Computed values

Ag(111)/TaN-terminated ε-Fe2N-structured Ta2N(−12−11) interface; r²SCAN+rVV10; ideal work of separation (W_sep): 2.51 J/m^2; metal–substrate work of adhesion Wa (not exceeding 2σ_metal): 2.48 J/m^2; θc: 0 °; interfacial separation: 2.36 Å
InTe(100) [Fm-3m] on a Ni3P(100) [I-4] substrate; r²SCAN+rVV10; separation work: 1.76 J/m^2; shortest nearest-neighbour distance across the interface: 2.52 Å; contact potential difference Φ(InTe) − Φ(Ni3P): -0.38 eV
Co2MnSi(110) [Fm-3m] on a KZnF3(110) [Pm-3m] substrate; r²SCAN+rVV10 (remark: this method failed a lab check: work of separation); separation work: 0.815 J/m^2
PdHg(101) [P4/mmm] on an As2Se3(010) [P21/c] substrate; r²SCAN+rVV10 (remark: this method failed a lab check: work of separation); separation work: 0.65 J/m^2
SrNb2O6(101) [P21/c] on an Ag2SiS3(10-1) [P21/c] substrate; r²SCAN+rVV10; separation work: 0.531 J/m^2; shortest nearest-neighbour distance across the interface: 1.66 Å; interface dipole potential: -0.885 eV
P21/m TiS3(10-1) on P21/c Ca3WO6(10-1); r²SCAN+rVV10; separation work: 0.74 J/m^2; shortest nearest-neighbour distance across the interface: 1.80 Å; interface dipole potential: 0.80 eV
R-3m NaInSe2(10-14) on I4/m Ga2Te5(101); r²SCAN+rVV10; separation work: 0.33 J/m^2; shortest nearest-neighbour distance across the interface: 2.50 Å; interface dipole potential: -0.90 eV
Pt(100) [Fm-3m] on a Bi2GeO5(110) [Cmc21] substrate; r²SCAN+rVV10 (remark: this method failed a lab check: work of separation); separation work: 1.32 J/m^2
P213 RhSi(100) on P42/mnm ZnF2(100); r²SCAN+rVV10 (remark: this method failed a lab check: work of separation); separation work: 0.826 J/m^2
V3Sn(100) [Pm-3n] on a CdS(11-20) [P63mc] substrate; r²SCAN+rVV10 (remark: this method failed a lab check: work of separation); separation work: 2.15 J/m^2
SrSe(100) [Fm-3m] on a GeAsSe(001) [Pnna] substrate; r²SCAN+rVV10; separation work: 0.315 J/m^2; shortest nearest-neighbour distance across the interface: 3.35 Å; interface dipole potential: -0.402 eV
Cu3TaS4(110) [P-43m] on a BN(110) [F-43m] substrate; r²SCAN+rVV10; separation work: 0.581 J/m^2; shortest nearest-neighbour distance across the interface: 1.92 Å; interface dipole potential: -0.656 eV
BaTe(100) [Fm-3m] on a Sc2O2S(0001) [P63/mmc] substrate; r²SCAN+rVV10; separation work: 0.418 J/m^2; shortest nearest-neighbour distance across the interface: 2.84 Å; interface dipole potential: -0.262 eV
ScRh3(111) [Pm-3m] on an Al4CO4(010) [Cmc21] substrate; r²SCAN+rVV10 (remark: this method failed a lab check: work of separation); separation work: 1.72 J/m^2
Ag2F(01-11) [P-3m1] on a CoSi(110) [P213] substrate; r²SCAN+rVV10; separation work: 1.78 J/m^2; shortest nearest-neighbour distance across the interface: 1.73 Å; contact potential difference Φ(Ag2F) − Φ(CoSi): -0.33 eV
R-3m Sr3P2O8(0001) on R-3m Ba3P2O8(0001); r²SCAN+rVV10; separation work: 1.33 J/m^2; shortest nearest-neighbour distance across the interface: 2.75 Å; interface dipole potential: 0.192 eV